Calculated properties

## CdTe/MgTe heterojunction, strained to MgTe (001)
HSE06 + SOC results
conduction band offset E<sub>c</sub>(MgTe) − E<sub>c</sub>(CdTe): 1.01 eV
valence band offset E<sub>v</sub>(CdTe) − E<sub>v</sub>(MgTe): 0.731 eV
theoretical E<sub>g</sub>(CdTe): 1.26 eV
theoretical E<sub>g</sub>(MgTe): 3.00 eV

## InAs<sub>1−x</sub>Sb<sub>x</sub> (x = 0.125)/ZnTe heterojunction, strained to InAs (110)
HSE06 + SOC results
remark: this method failed a lab check: barrier for electrons
conduction band offset E<sub>c</sub>(ZnTe) − E<sub>c</sub>(InAs<sub>0.875</sub>Sb<sub>0.125</sub>): 1.533 eV

## GaAs0.875P0.125/Al0.8125Ga0.1875As0.8125P0.1875 on GaAs0.625P0.375(001)
HSE06 + SOC results
conduction band offset E<sub>c</sub>(Al<sub>0.8125</sub>Ga<sub>0.1875</sub>As<sub>0.8125</sub>P<sub>0.1875</sub>) − E<sub>c</sub>(GaAs<sub>0.875</sub>P<sub>0.125</sub>): -0.139 eV
valence band offset E<sub>v</sub>(GaAs<sub>0.875</sub>P<sub>0.125</sub>) − E<sub>v</sub>(Al<sub>0.8125</sub>Ga<sub>0.1875</sub>As<sub>0.8125</sub>P<sub>0.1875</sub>): 0.521 eV
theoretical E<sub>g</sub>(GaAs<sub>0.875</sub>P<sub>0.125</sub>): 1.514 eV
theoretical E<sub>g</sub>(Al<sub>0.8125</sub>Ga<sub>0.1875</sub>As<sub>0.8125</sub>P<sub>0.1875</sub>): 1.896 eV

## In<sub>0.375</sub>Al<sub>0.625</sub>As<sub>0.375</sub>Sb<sub>0.625</sub>/GaSb heterojunction, strained to GaSb (001)
HSE06 + SOC results
conduction band offset E<sub>c</sub>(GaSb) − E<sub>c</sub>(In<sub>0.375</sub>Al<sub>0.625</sub>As<sub>0.375</sub>Sb<sub>0.625</sub>): -0.165 eV
valence band offset E<sub>v</sub>(In<sub>0.375</sub>Al<sub>0.625</sub>As<sub>0.375</sub>Sb<sub>0.625</sub>) − E<sub>v</sub>(GaSb): -0.438 eV
theoretical E<sub>g</sub>(In<sub>0.375</sub>Al<sub>0.625</sub>As<sub>0.375</sub>Sb<sub>0.625</sub>): 1.192 eV
theoretical E<sub>g</sub>(GaSb): 0.589 eV

## Si<sub>1−x</sub>Sn<sub>x</sub> (x = 0.125)/Si heterojunction, strained to Ge (001)
HSE06 + SOC results
conduction band offset E<sub>c</sub>(Si) − E<sub>c</sub>(Si<sub>0.875</sub>Sn<sub>0.125</sub>): -0.286 eV
valence band offset E<sub>v</sub>(Si<sub>0.875</sub>Sn<sub>0.125</sub>) − E<sub>v</sub>(Si): 0.121 eV
theoretical E<sub>g</sub>(Si): 0.469 eV

## Ge/Si heterojunction, strained to Si<sub>0.64</sub>Ge<sub>0.36</sub> (001)
HSE06 + SOC results
conduction band offset E<sub>c</sub>(Si) − E<sub>c</sub>(Ge): -0.616 eV
valence band offset E<sub>v</sub>(Ge) − E<sub>v</sub>(Si): 0.864 eV
theoretical E<sub>g</sub>(Ge): 0.640 eV
theoretical E<sub>g</sub>(Si): 0.887 eV
experiment: the interface of Ge with Si: valence band offset = 0.17 eV (in size, disordered overlayer deposited at room temperature, same for both growth sequences); the interface of Si with Ge: conduction band offset = 0.15 eV (in size, n-N heterojunction, current-voltage)

## Cd<sub>0.4375</sub>Mg<sub>0.5625</sub>S<sub>0.25</sub>Se<sub>0.75</sub>/In<sub>x</sub>Al<sub>1−x</sub>As (x = 0.5625) heterojunction, strained to InP (110)
HSE06 + SOC results
remark: this method failed a lab check: barrier for electrons
conduction band offset E<sub>c</sub>(In<sub>0.5625</sub>Al<sub>0.4375</sub>As) − E<sub>c</sub>(Cd<sub>0.4375</sub>Mg<sub>0.5625</sub>S<sub>0.25</sub>Se<sub>0.75</sub>): 0.017 eV

## GaSb/In<sub>0.5625</sub>Al<sub>0.125</sub>Ga<sub>0.3125</sub>As<sub>0.5</sub>Sb<sub>0.5</sub> heterojunction, strained to GaSb (001)
HSE06 + SOC results
conduction band offset E<sub>c</sub>(In<sub>0.5625</sub>Al<sub>0.125</sub>Ga<sub>0.3125</sub>As<sub>0.5</sub>Sb<sub>0.5</sub>) − E<sub>c</sub>(GaSb): -0.407 eV
valence band offset E<sub>v</sub>(GaSb) − E<sub>v</sub>(In<sub>0.5625</sub>Al<sub>0.125</sub>Ga<sub>0.3125</sub>As<sub>0.5</sub>Sb<sub>0.5</sub>): 0.277 eV
theoretical E<sub>g</sub>(GaSb): 0.589 eV
theoretical E<sub>g</sub>(In<sub>0.5625</sub>Al<sub>0.125</sub>Ga<sub>0.3125</sub>As<sub>0.5</sub>Sb<sub>0.5</sub>): 0.459 eV

## BaSnO<sub>3</sub>/LaSc<sub>x</sub>Y<sub>1−x</sub>O<sub>3</sub> (x = 0.5) heterojunction, strained to BaSnO<sub>3</sub> (001)
a dielectric-dependent hybrid + SOC results
remark: this method failed a lab check: barrier for electrons
conduction band offset E<sub>c</sub>(LaSc<sub>0.5</sub>Y<sub>0.5</sub>O<sub>3</sub>) − E<sub>c</sub>(BaSnO<sub>3</sub>): 4.012 eV

## β-Ga2O3/β-Al1.25In0.25Ga0.5O3 on β-Al1.25In0.25Ga0.5O3(010)
a dielectric-dependent hybrid + SOC results
conduction band offset E<sub>c</sub>(β-Al<sub>1.25</sub>In<sub>0.25</sub>Ga<sub>0.5</sub>O<sub>3</sub>) − E<sub>c</sub>(β-Ga<sub>2</sub>O<sub>3</sub>): 0.747 eV
theoretical E<sub>g</sub>(β-Ga<sub>2</sub>O<sub>3</sub>): 5.152 eV
theoretical E<sub>g</sub>(β-Al<sub>1.25</sub>In<sub>0.25</sub>Ga<sub>0.5</sub>O<sub>3</sub>): 6.031 eV

## Si<sub>0.34375</sub>Ge<sub>0.53125</sub>Sn<sub>0.125</sub>/Ge heterojunction, strained to Si<sub>0.34375</sub>Ge<sub>0.53125</sub>Sn<sub>0.125</sub> (001)
HSE06 + SOC results
conduction band offset E<sub>c</sub>(Ge) − E<sub>c</sub>(Si<sub>0.34375</sub>Ge<sub>0.53125</sub>Sn<sub>0.125</sub>): 0.00200 eV
valence band offset E<sub>v</sub>(Si<sub>0.34375</sub>Ge<sub>0.53125</sub>Sn<sub>0.125</sub>) − E<sub>v</sub>(Ge): -0.164 eV
theoretical E<sub>g</sub>(Si<sub>0.34375</sub>Ge<sub>0.53125</sub>Sn<sub>0.125</sub>): 0.812 eV
theoretical E<sub>g</sub>(Ge): 0.651 eV

## In0.5Al0.5Sb/In0.5Al0.5As0.25Sb0.75 on In0.5Al0.5As0.25Sb0.75(001)
HSE06 + SOC results
conduction band offset E<sub>c</sub>(In<sub>0.5</sub>Al<sub>0.5</sub>As<sub>0.25</sub>Sb<sub>0.75</sub>) − E<sub>c</sub>(In<sub>0.5</sub>Al<sub>0.5</sub>Sb): -0.305 eV
valence band offset E<sub>v</sub>(In<sub>0.5</sub>Al<sub>0.5</sub>Sb) − E<sub>v</sub>(In<sub>0.5</sub>Al<sub>0.5</sub>As<sub>0.25</sub>Sb<sub>0.75</sub>): 0.180 eV
theoretical E<sub>g</sub>(In<sub>0.5</sub>Al<sub>0.5</sub>Sb): 1.05 eV
theoretical E<sub>g</sub>(In<sub>0.5</sub>Al<sub>0.5</sub>As<sub>0.25</sub>Sb<sub>0.75</sub>): 0.929 eV

## Zn<sub>x</sub>Cd<sub>1−x</sub>S (x = 0.8125)/ZnSe<sub>1−x</sub>Te<sub>x</sub> (x = 0.25) heterojunction, strained to GaAs (001)
HSE06 + SOC results
conduction band offset E<sub>c</sub>(ZnSe<sub>0.75</sub>Te<sub>0.25</sub>) − E<sub>c</sub>(Zn<sub>0.8125</sub>Cd<sub>0.1875</sub>S): 0.097 eV
valence band offset E<sub>v</sub>(Zn<sub>0.8125</sub>Cd<sub>0.1875</sub>S) − E<sub>v</sub>(ZnSe<sub>0.75</sub>Te<sub>0.25</sub>): -0.951 eV
theoretical E<sub>g</sub>(Zn<sub>0.8125</sub>Cd<sub>0.1875</sub>S): 2.786 eV
theoretical E<sub>g</sub>(ZnSe<sub>0.75</sub>Te<sub>0.25</sub>): 1.932 eV

## In<sub>x</sub>Al<sub>1−x</sub>P (x = 0.625)/ZnSe heterojunction, strained to GaAs (110)
HSE06 + SOC results
remark: this method failed a lab check: barrier for electrons
conduction band offset E<sub>c</sub>(ZnSe) − E<sub>c</sub>(In<sub>0.625</sub>Al<sub>0.375</sub>P): -0.137 eV

## Ge/Al0.9375Ga0.0625As0.5P0.375Sb0.125 on Ge(110)
HSE06 + SOC results
remark: this method failed a lab check: barrier for electrons
conduction band offset E<sub>c</sub>(Al<sub>0.9375</sub>Ga<sub>0.0625</sub>As<sub>0.5</sub>P<sub>0.375</sub>Sb<sub>0.125</sub>) − E<sub>c</sub>(Ge): -0.0653 eV

## MgS0.875Te0.125/Cd0.625Mg0.375Se on InP(001)
HSE06 + SOC results
conduction band offset E<sub>c</sub>(Cd<sub>0.625</sub>Mg<sub>0.375</sub>Se) − E<sub>c</sub>(MgS<sub>0.875</sub>Te<sub>0.125</sub>): -0.998 eV
valence band offset E<sub>v</sub>(MgS<sub>0.875</sub>Te<sub>0.125</sub>) − E<sub>v</sub>(Cd<sub>0.625</sub>Mg<sub>0.375</sub>Se): -0.332 eV
theoretical E<sub>g</sub>(MgS<sub>0.875</sub>Te<sub>0.125</sub>): 3.386 eV
theoretical E<sub>g</sub>(Cd<sub>0.625</sub>Mg<sub>0.375</sub>Se): 2.056 eV

## β-(In<sub>x</sub>Ga<sub>1−x</sub>)<sub>2</sub>O<sub>3</sub> (x = 0.25)/β-Al<sub>0.5</sub>In<sub>0.25</sub>Ga<sub>1.25</sub>O<sub>3</sub> heterojunction, strained to β-In<sub>0.5</sub>Ga<sub>1.5</sub>O<sub>3</sub> (010)
a dielectric-dependent hybrid + SOC results
conduction band offset E<sub>c</sub>(β-Al<sub>0.5</sub>In<sub>0.25</sub>Ga<sub>1.25</sub>O<sub>3</sub>) − E<sub>c</sub>(β-In<sub>0.5</sub>Ga<sub>1.5</sub>O<sub>3</sub>): 0.578 eV
theoretical E<sub>g</sub>(β-In<sub>0.5</sub>Ga<sub>1.5</sub>O<sub>3</sub>): 4.401 eV
theoretical E<sub>g</sub>(β-Al<sub>0.5</sub>In<sub>0.25</sub>Ga<sub>1.25</sub>O<sub>3</sub>): 4.921 eV

## Si<sub>1−x</sub>Ge<sub>x</sub> (x = 0.96875)/Si heterojunction, strained to Si<sub>0.375</sub>Ge<sub>0.625</sub> (001)
HSE06 + SOC results
conduction band offset E<sub>c</sub>(Si) − E<sub>c</sub>(Si<sub>0.03125</sub>Ge<sub>0.96875</sub>): -0.706 eV
valence band offset E<sub>v</sub>(Si<sub>0.03125</sub>Ge<sub>0.96875</sub>) − E<sub>v</sub>(Si): 0.689 eV
theoretical E<sub>g</sub>(Si<sub>0.03125</sub>Ge<sub>0.96875</sub>): 0.729 eV
theoretical E<sub>g</sub>(Si): 0.711 eV

## In<sub>x</sub>Ga<sub>1−x</sub>P (x = 0.125)/AlAs<sub>1−x</sub>P<sub>x</sub> (x = 0.1875) heterojunction, strained to AlP<sub>0.875</sub>Sb<sub>0.125</sub> (110)
HSE06 + SOC results
conduction band offset E<sub>c</sub>(AlAs<sub>0.8125</sub>P<sub>0.1875</sub>) − E<sub>c</sub>(In<sub>0.125</sub>Ga<sub>0.875</sub>P): -0.451 eV
valence band offset E<sub>v</sub>(In<sub>0.125</sub>Ga<sub>0.875</sub>P) − E<sub>v</sub>(AlAs<sub>0.8125</sub>P<sub>0.1875</sub>): 0.116 eV
theoretical E<sub>g</sub>(In<sub>0.125</sub>Ga<sub>0.875</sub>P): 2.166 eV
theoretical E<sub>g</sub>(AlAs<sub>0.8125</sub>P<sub>0.1875</sub>): 1.830 eV

## Al<sub>0.0625</sub>Ga<sub>0.9375</sub>As<sub>0.625</sub>P<sub>0.375</sub>/In<sub>0.1875</sub>Al<sub>0.4375</sub>Ga<sub>0.375</sub>As<sub>0.8125</sub>P<sub>0.1875</sub> heterojunction, strained to GaAs (001)
HSE06 + SOC results
conduction band offset E<sub>c</sub>(In<sub>0.1875</sub>Al<sub>0.4375</sub>Ga<sub>0.375</sub>As<sub>0.8125</sub>P<sub>0.1875</sub>) − E<sub>c</sub>(Al<sub>0.0625</sub>Ga<sub>0.9375</sub>As<sub>0.625</sub>P<sub>0.375</sub>): 0.047 eV
valence band offset E<sub>v</sub>(Al<sub>0.0625</sub>Ga<sub>0.9375</sub>As<sub>0.625</sub>P<sub>0.375</sub>) − E<sub>v</sub>(In<sub>0.1875</sub>Al<sub>0.4375</sub>Ga<sub>0.375</sub>As<sub>0.8125</sub>P<sub>0.1875</sub>): 0.134 eV
theoretical E<sub>g</sub>(Al<sub>0.0625</sub>Ga<sub>0.9375</sub>As<sub>0.625</sub>P<sub>0.375</sub>): 1.669 eV
theoretical E<sub>g</sub>(In<sub>0.1875</sub>Al<sub>0.4375</sub>Ga<sub>0.375</sub>As<sub>0.8125</sub>P<sub>0.1875</sub>): 1.850 eV

## β-Al0.25In0.5Ga1.25O3/β-Al0.5In0.25Ga1.25O3 on β-Ga2O3(010)
a dielectric-dependent hybrid + SOC results
conduction band offset E<sub>c</sub>(β-Al<sub>0.5</sub>In<sub>0.25</sub>Ga<sub>1.25</sub>O<sub>3</sub>) − E<sub>c</sub>(β-Al<sub>0.25</sub>In<sub>0.5</sub>Ga<sub>1.25</sub>O<sub>3</sub>): 0.535 eV
theoretical E<sub>g</sub>(β-Al<sub>0.25</sub>In<sub>0.5</sub>Ga<sub>1.25</sub>O<sub>3</sub>): 4.58 eV
theoretical E<sub>g</sub>(β-Al<sub>0.5</sub>In<sub>0.25</sub>Ga<sub>1.25</sub>O<sub>3</sub>): 5.17 eV

## ZnSe0.875Te0.125/GaAs on GaAs(110)
HSE06 + SOC results
remark: this method failed a lab check: barrier for electrons
conduction band offset E<sub>c</sub>(GaAs) − E<sub>c</sub>(ZnSe<sub>0.875</sub>Te<sub>0.125</sub>): -0.111 eV

## GaP<sub>1−x</sub>Sb<sub>x</sub> (x = 0.0625)/Al<sub>x</sub>Ga<sub>1−x</sub>P (x = 0.875) heterojunction, strained to Al<sub>0.3125</sub>Ga<sub>0.6875</sub>P (110)
HSE06 + SOC results
conduction band offset E<sub>c</sub>(Al<sub>0.875</sub>Ga<sub>0.125</sub>P) − E<sub>c</sub>(GaP<sub>0.9375</sub>Sb<sub>0.0625</sub>): -0.465 eV
valence band offset E<sub>v</sub>(GaP<sub>0.9375</sub>Sb<sub>0.0625</sub>) − E<sub>v</sub>(Al<sub>0.875</sub>Ga<sub>0.125</sub>P): 0.779 eV
theoretical E<sub>g</sub>(GaP<sub>0.9375</sub>Sb<sub>0.0625</sub>): 1.898 eV
theoretical E<sub>g</sub>(Al<sub>0.875</sub>Ga<sub>0.125</sub>P): 2.212 eV

## In0.5Al0.5P/In0.375Ga0.625P on In0.375Ga0.625P(001)
HSE06 + SOC results
conduction band offset E<sub>c</sub>(In<sub>0.375</sub>Ga<sub>0.625</sub>P) − E<sub>c</sub>(In<sub>0.5</sub>Al<sub>0.5</sub>P): 0.085 eV
valence band offset E<sub>v</sub>(In<sub>0.5</sub>Al<sub>0.5</sub>P) − E<sub>v</sub>(In<sub>0.375</sub>Ga<sub>0.625</sub>P): -0.244 eV
theoretical E<sub>g</sub>(In<sub>0.5</sub>Al<sub>0.5</sub>P): 2.217 eV
theoretical E<sub>g</sub>(In<sub>0.375</sub>Ga<sub>0.625</sub>P): 2.057 eV